| Formula | Symmetry | Case | Functional | Remark | Result |
|---|---|---|---|---|---|
| monoclinic BiYNa2Te4 | P2/m | biaxially strained by -1% in the (100) plane | DFT (PBEsol) | - | static relative permittivity 23 |
| tetragonal AuBO2 | I-42d | - | MACE-MPA-0 (machine-learned potential) | - | E_form -1.1 eV atom⁻¹ |
| orthorhombic Si3C | Imm2 | in the Ge3C lattice | r2SCAN meta-GGA | without LO-TO splitting | ω_max(Γ) 607 cm⁻¹ |
| filled skutterudite Ru4ThP12 | - | - | HSE06 hybrid DFT | - | calculated energy band gap 0.4 eV |
| orthorhombic KVO2(SO4)·H2O | P212121 | - | r2SCAN meta-GGA | - | hull distance 1 meV atom⁻¹; cohesive energy 4.58 eV atom⁻¹; D_calc 2.73 g/cm3 |
| monoclinic Mg2Li3SbS6 | C2/m | - | r2SCAN meta-GGA | - | electric field gradient Vzz at Mg 0.168 ×10²¹ V/m²; EFG asymmetry (Mg) 0.73; magnitude of the Mg quadrupole coupling constant 0.810 MHz; position of the highest-frequency peak in the magnesium NQR spectrum 0.224 MHz; electric field gradient Vzz at Sb 0.78 ×10²¹ V/m²; EFG asymmetry (Sb) 0.27 |
| amorphous Si-N (8 at.% N, balance Si, density 2.439 g/cm³) | - | - | r²SCAN+rVV10 | a learned potential made the glass | harmonic phonon specific heat at 100 K 0.283 kJ/(kg K); harmonic phonon specific heat at 150 K 0.446 kJ/(kg K); harmonic phonon specific heat at 200 K 0.571 kJ/(kg K); harmonic phonon specific heat at 250 K 0.659 kJ/(kg K); harmonic phonon specific heat at 300 K 0.720 kJ/(kg K); harmonic phonon specific heat at 400 K 0.796 kJ/(kg K) |
| palladium(111)/TiAl-ended Ti3AlN(001) | - | - | r²SCAN+rVV10 | this method failed its lab check | W_sep 4.72 J/m^2; work of adhesion Wad (at most 2γ_metal) 3.78 J/m^2; equilibrium wetting angle θeq 0 degrees |
| rhombohedral ordered ZnTe0.25Se0.75 | R3m | Te self-interstitial, in the growth environment that most promotes this defect | r²SCAN+rVV10 with HSE06 band edges | further charges may be stable | energy of formation for net charge 0 with the electron chemical potential at the VBM 3.05 eV; energy of formation for net charge -1 with the electron chemical potential at the VBM 4.95 eV |
| tetragonal Zr3Sb | I-4 | - | r2SCAN meta-GGA | - | orbital-resolved DOS at EF for Zr 4d (eV⁻¹ per Zr atom) 0.69; orbital-resolved DOS at EF for Sb 5s (eV⁻¹ per Sb atom) 0.009; orbital-resolved DOS at EF for Sb 5p (eV⁻¹ per Sb atom) 0.076 |
| NiSc2N2 | I4/mmm | - | HSE06 hybrid DFT | - | calculated energy band gap 0.0 eV |
| Rb2Cu2SeS | P-6m2 | - | r²SCAN+rVV10 | - | E_form -0.8 eV atom⁻¹ |
| BaPdO2 | Cmcm | - | r2SCAN meta-GGA | - | electron effective mass m* 1.30 m_0 |
| cubic lithium antimonide (111) with a cubic aluminum(110) overlayer, lattice match 2 | - | - | r²SCAN+rVV10 | this method failed a lab check: work of separation | W_sep 0.813 J/m^2 |
| orthorhombic ZrInBa2S5 | Cmc21 | - | r²SCAN+rVV10 | - | Pugh's ratio B/G 1.78; longitudinal speed of sound 4.19 km s⁻¹; shear wave velocity 2.37 km s⁻¹; Debye velocity 2.64 km s⁻¹; Debye temperature θD 267 K; κph,min 0.57 W/m·K |
| tetragonal Ag8Pd | I4/mmm | - | r2SCAN meta-GGA | - | plasma energy ħω_p 7.05 eV; RMS Fermi velocity 11.5 ×10⁵ m/s; resistivity–mean free path product (ρλ) 12.1 ×10⁻¹⁶ Ω m²; minimum plasma frequency 6.50 eV; maximum plasma energy ħω_p 7.31 eV; resistivity–mean free path product along the best axis 11.3 ×10⁻¹⁶ Ω m² |
| monoclinic Zn4BiSb7O16 | Pm | - | r²SCAN+rVV10 | - | calculated energy band gap 2.8 eV |
| zinc sulfide (110) covered by zirconium carbide | - | - | r²SCAN with HSE06 band edges | this method failed a lab check: a barrier's change between two contacts on one III–V crystal; this method failed a lab check: a barrier's change between two nitrides or other such compounds on Si or Ge | n-type SBH 1.07 eV; p-type SBH 2.29 eV |
| hexagonal SnPdSc | P63mc | - | r2SCAN meta-GGA | doubtful | density of states N(E) averaged over approximately EF ± 0.2 eV 0.729 states/eV per atom |
| orthorhombic ZnHgMg2Te4 | Pmm2 | biaxially strained by +0.8% in the (100) plane | PBE0 | - | calculated lowest direct bandgap 2.369 eV |
| orthorhombic AuCuBa2 | Pmc21 | - | PBEsol+SOC | - | superconducting Tc for a Coulomb pseudopotential of 0.10 0.00 K; superconducting Tc for a Coulomb pseudopotential of 0.16 0.00 K |
| monoclinic Fe4DyBaO7 | P21 | - | r²SCAN+U | - | average volume per atom 14 Å3/atom |
| La6RuRhPt2 | R3 | 99Ru Mössbauer spectrum | r2SCAN meta-GGA | - | Ru Mössbauer isomer shift with respect to ruthenium metal 0.27 mm/s; quadrupole coupling eQV_zz at the Ru site -0.19 mm/s; electric field gradient Vzz at Ru -2.42 ×10²¹ V/m²; EFG asymmetry (Ru) 0.00 |
| RhPdGa | I4mm | - | r2SCAN meta-GGA | - | R at λ = 450 nm 47 %; R at λ = 550 nm 60 %; R at λ = 633 nm 65 %; R at λ = 650 nm 64 % |